crystal & space group & functional & result \\
\hline
RaAlInBr6 & R3 & r2SCAN+D3(BJ) & cell volume V (hexagonal axes, Z = 3) 1045 Å³ \\
trigonal RbHgInF6 & P312 & LDA & unit cell volume 166.1 Å³; number of formula units Z 1 \\
hexagonal BaAgP3O9 & P-6c2 & r2SCAN+rVV10 & unit cell volume 428.4 Å³; number of atoms in the cell 28 \\
CsC & Immm & BEEF-vdW & conventional cell volume 297.5 Å³; number of formula units Z 4 \\
monoclinic Sc5GaN6 & P2/m & PBE & conventional cell volume (Z = 1) 135.4 Å³ \\
triclinic Li4Mn2Ti3V3O16 & P1 & r2SCAN+U & unit cell volume (Z = 1) 293.7 Å³; volume per atom 10.49 Å³ \\
rhombohedral IrPt & R-3m & SevenNet-l3i5 (machine-learned potential) & unit-cell volume (hexagonal axes) 183.1 Å³; number of formula units Z 6; volume per atom 15.26 Å³ \\
orthorhombic MgHgZn3Se5 & Imm2 & PET-MAD-S 1.6 (machine-learned potential) & cell volume 494.5 Å³; number of formula units Z 2 \\
rhombohedral Zr2FeNi3 & R-3m & optB88-vdW & unit cell volume (hexagonal axes) 249.9 Å³; number of atoms in the cell 18; volume per atom 13.88 Å³ \\
monoclinic Ni16CrSi7O32 & Cm & r2SCAN+U & unit-cell volume (Z = 2) 1141 Å³ \\
rhombohedral PtGe3SSe3 & R3m & PBE & conventional cell volume (hexagonal axes) 495.1 Å³; number of atoms in the cell 24 \\
GdZnSn2 & P4/nmm & r2SCAN & conventional cell volume 188.7 Å³; number of atoms in the cell 8 \\
rhombohedral Ca3Gd2Nb5N10 & R-3m & r2SCAN & cell volume V (hexagonal axes, Z = 3) 736.8 Å³; volume per atom 12.28 Å³ \\
orthorhombic Mn5Co6Si & Immm & r2SCAN & cell volume 270.5 Å³; number of formula units Z 2; volume per atom 11.27 Å³ \\
monoclinic CoWO3(BO3) & P2_1/m & r2SCAN+U & unit cell volume 254.0 Å³; number of atoms in the cell 18 \\
PdPt3GeSi3 & Pm & PBE & volume of the conventional unit cell (8 atoms) 125.4 Å³ \\
Zn3Pd5 & Cmmm & PET-MAD-S 1.6 (machine-learned potential) & unit cell volume 227.5 Å³; number of atoms in the cell 16; volume per atom 14.22 Å³ \\
hexagonal LaNiZn & P-62m & PBEsol & conventional cell volume 171.0 Å³; number of formula units Z 3 \\
Co2Ge3S3 & R-3 & PBE & conventional cell volume (hexagonal axes) 793.4 Å³; number of formula units Z 6; volume per atom 16.53 Å³ \\
hexagonal YCo3Si2 & P6/mmm & r2SCAN & unit-cell volume 80.16 Å³; number of atoms in the cell 6 \\
tetragonal FeF4 & P-42_1m & r2SCAN+U & volume of the conventional unit cell 123.8 Å³; number of atoms in the cell 10 \\
tetragonal Sc5Te & P4/mmm & r2SCAN+rVV10 & cell volume V (Z = 1) 142.9 Å³; volume per atom 23.81 Å³ \\
orthorhombic SnSiC2 & Pmm2 & rev-vdW-DF2 & volume of the conventional unit cell 59.94 Å³; number of formula units Z 1 \\
orthorhombic Hf2ZrGeO8 & Cmmm & r2SCAN & unit cell volume 281.5 Å³; number of atoms in the cell 24 \\